[r2SCAN meta-GGA] Sc2TaIr9 (P4/mmm): ħω_p = 5.23 eV, root-mean-square Fermi velocity = 4.11 ×10⁵ m/s, ρ·λ = 8.53 ×10⁻¹⁶ Ω m², smallest principal plasma frequency = 4.80 eV, highest plasma frequency ω_p in any direction = 5.43 eV, resistivity–mean free path product along the best axis = 7.80 ×10⁻¹⁶ Ω m²
[GGA-PBEsol] Ba2ZnO2Br2 (C2/m) (remark: doubtful: two programs disagree under PBEsol): m_h* (harmonic average over directions) = 2.620 mₑ